With r²SCAN+rVV10, we obtain for Ca₂Cu (Pnma) an axial strain εa (%) at a volume strain of 1% of 0.46, a percent change in lattice parameter b per 1% change in volume of 0.21 and a percent c-axis strain at 1% volumetric strain of 0.32. With r2SCAN, we obtain for Sm2MgGe2 (P4/mbm) an axial strain εa (%) at a volume strain of 1% of 0.37 and a percent c-axis strain at 1% volumetric strain of 0.26. Calculations on GdInO3 (P63cm) with r2SCAN yield an axial strain εa (%) at a volume strain of 1% of 0.37 and a percent c-axis strain at 1% volumetric strain of 0.26. With r2SCAN, we obtain for MnPt5 (Cmmm) an axial strain εa (%) at a volume strain of 1% of 0.30, a percent change in lattice parameter b per 1% change in volume of 0.39 and a percent c-axis strain at 1% volumetric strain of 0.31. Calculations on Ba₃Ta₂O₇ (I4/mmm) with r2SCAN yield an axial strain εa (%) at a volume strain of 1% of 0.30 and a percent c-axis strain at 1% volumetric strain of 0.41. With r2SCAN, we obtain for LaRh₃Ga₂ (P6/mmm) an axial strain εa (%) at a volume strain of 1% of 0.39 and a percent c-axis strain at 1% volumetric strain of 0.22. Calculations on bismuth niobate (Cmc2₁) with r2SCAN yield an axial strain εa (%) at a volume strain of 1% of 0.02, a percent change in lattice parameter b per 1% change in volume of 0.48 and a percent c-axis strain at 1% volumetric strain of 0.50. With r²SCAN+U, we obtain for Sr₂MnAlO₅ (Ima2) an axial strain εa (%) at a volume strain of 1% of 0.45, a percent change in lattice parameter b per 1% change in volume of 0.29 and a percent c-axis strain at 1% volumetric strain of 0.27. Calculations on h-boron nitride with r²SCAN+rVV10 yield an axial strain εa (%) at a volume strain of 1% of 0.03 and a percent c-axis strain at 1% volumetric strain of 0.94. Calculations on ScRh₆P₄ (P6̄) with r2SCAN yield an axial strain εa (%) at a volume strain of 1% of 0.24 and a percent c-axis strain at 1% volumetric strain of 0.51.